Computed values

Task: estimate the r2SCAN result for orthorhombic Li3PS4 in Pna21.
Answer: calculated density 1.84 g cm⁻³, energy above the convex hull of competing phases 6 meV per atom and cohesive energy of the solid 3.57 eV atom⁻¹

Q: What does r2SCAN give for Lu2TaBiO8 in C2?
A: The calculated density is 9.786 g cm⁻³, the ⟨dNN⟩ is 2.009 angstrom, the cell parameter a is 7.131 angstrom, the lattice constant b is 10.91 angstrom, the unit-cell parameter c is 5.134 angstrom and the ∠(a, c) of the conventional cell is 132.5 deg.

Q: What does r2SCAN give for cubic F2Mn in Pa-3?
A: The calculated density is 4.32 g cm⁻³, the energy above the convex hull of competing phases is 11 meV per atom and the cohesive energy of the solid is 4.54 eV atom⁻¹.
Measurements on F2Mn (P42/mnm) find a density of 3.98 g/cm³ (single crystal) and a cohesive energy of 4.44 eV per atom (heats of formation).

Q: What does r2SCAN give for FeSn3 in Cmce?
A: The calculated density is 7.49 g cm⁻³, the energy above the convex hull of competing phases is 160 meV per atom, the cohesive energy of the solid is 3.45 eV atom⁻¹ and the electronic density of states at the Fermi level N(EF) is 0.41 per eV per atom.

Q: What does r2SCAN give for tetragonal GaMn3 in I4/mmm?
A: The calculated density is 6.76 g cm⁻³, the energy above the convex hull of competing phases is 9 meV per atom and the cohesive energy of the solid is 3.29 eV atom⁻¹.
In the lab, it shows a density of 7184 kg/m³ (tetragonal, 300 K, from X-ray cell).

Task: estimate the r2SCAN result for hexagonal Al2NiRuTi2 in P-6m2.
Answer: calculated density 5.997 g cm⁻³, ⟨dNN⟩ 2.519 angstrom, cell parameter a 4.336 angstrom, unit-cell parameter c 5.262 angstrom and Ru-site bond length averaged over the 11 nearest neighbours 2.694 angstrom

Task: estimate the r2SCAN+rVV10 result for amorphous Si86Ba14 oxynitride with 57% N (remark: a learned potential made the glass).
Answer: mass density (ρ) 3.282 g cm⁻³, tensile modulus 128.782 GPa, avg. CN of cations 4.543, avg. bond length 2.016 angstrom and energy of formation from the elements -1.884 eV atom⁻¹

Task: estimate the r2SCAN result for monoclinic CuGa2Te4 in C2.
Answer: calculated density 5.779 g cm⁻³ and ⟨dNN⟩ 2.579 angstrom

Task: estimate the rev-vdW-DF2 result for hexagonal Se4TaW in P-6m2.
Answer: calculated density 8.86 g cm⁻³, energy above the convex hull of competing phases 17 meV per atom and electronic density of states at the Fermi level N(EF) 0.47 per eV per atom
In experiments on W0.50Ta0.50Se2 (alloy, CdCl2 type, R-3m), the density is 8.999 g/cm³ (powder, X-ray density).

Q: What does a learned potential give for a-Ga–Ge–Se (10 at.% Ga, 5 at.% Ge and 85 at.% Se)?
A: The mass density (ρ) is 4.195 g cm⁻³, the atomic density (N) is 32.504 atoms/nm³ and the average coordination is 2.351.

Q: What does r2SCAN give for orthorhombic Cu2PaRbS4 in Cmcm?
A: The calculated density is 4.85 g cm⁻³, the energy above the convex hull of competing phases is -82 meV per atom and the cohesive energy of the solid is 4.65 eV atom⁻¹.

Q: What does r2SCAN give for cubic C3Th2 in I-43d?
A: The calculated density is 10.56 g cm⁻³, the energy above the convex hull of competing phases is 22 meV per atom, the cohesive energy of the solid is 7.32 eV atom⁻¹ and the electronic density of states at the Fermi level N(EF) is 0.37 per eV per atom.